Simulation summary

crystal, symmetry, method, result
monoclinic Sn₆SbSe₃S₂, "C2/m, no. 12", r2SCAN+rVV10, EFG tensor eigenvalue V_zz for Sb 8.84 ×10²¹ V/m²; η_Q(Sb) 0.61; absolute value of eQV_zz/h at the antimony nucleus 116 MHz; highest Sb NQR frequency 32.7 MHz; EFG tensor eigenvalue V_zz for S 1.16 ×10²¹ V/m²; η_Q(S) 0.56
ScNiB3, Cmcm, DFT-r2SCAN, EFG tensor eigenvalue V_zz for Sc -1.18 ×10²¹ V/m²; η_Q(Sc) 0.16; absolute value of eQV_zz/h at the scandium nucleus 6.28 MHz; highest Sc NQR frequency 1.34 MHz; EFG tensor eigenvalue V_zz for Ni 2.80 ×10²¹ V/m²; η_Q(Ni) 0.53
tetragonal CuPdV, "P4/nmm, no. 129", DFT-r2SCAN, EFG tensor eigenvalue V_zz for V 2.13 ×10²¹ V/m²; η_Q(V) 0.00; absolute value of eQV_zz/h at the vanadium nucleus 2.68 MHz; highest V NQR frequency 0.574 MHz; EFG tensor eigenvalue V_zz for Pd -7.47 ×10²¹ V/m²; η_Q(Pd) 0.00
monoclinic Pu₂LaCs₃S₆, "C2/m, no. 12", r2SCAN+rVV10, EFG tensor eigenvalue V_zz for La 7.82 ×10²¹ V/m²; η_Q(La) 0.02; absolute value of eQV_zz/h at the lanthanum nucleus 39.0 MHz; highest La NQR frequency 8.35 MHz